DFT results

compound & space group & theory & result \\
\hline
CsZnPuTe3 & Cmcm & r2SCAN+rVV10 & μ_0M_s 0.26 T \\
CsCaCO3F & P-6m2 & SevenNet-0 (machine-learned potential) & E$_{form}$ -2.41 eV/atom \\
cubic KCdF3 & Pm-3m & r2SCAN & electron effective mass m* 0.48 m_0 \\
Ta4Ni2Pt3 & Cmmm & r2SCAN & shear modulus 108 GPa; Young's modulus of elasticity 286 GPa \\